First-principles data

Formula	Functional	Metal–substrate distance [Å]
CoAl(110) on IrSi(011) (MnP structure)	r²SCAN+rVV10	1.71
In(101) in contact with CaTiO₃(001)	r²SCAN+rVV10	2.43
Pd(111) on Ni2Si(210) (Co2Si structure)	r²SCAN+rVV10	1.64
Cu(111) on HfO2(111) (baddeleyite structure)	r²SCAN+rVV10	1.64
Rh(111) in contact with polar orthorhombic hafnia-type ZrO₂(100)	r²SCAN+rVV10	1.69
Mo(110) in contact with SrF₂(111)	r²SCAN+rVV10	2.16
Ir(111) in contact with rutile-type TiO₂(100)	r²SCAN+rVV10	1.84
W(110) in contact with BeO(112̄0)	r²SCAN+rVV10	2.20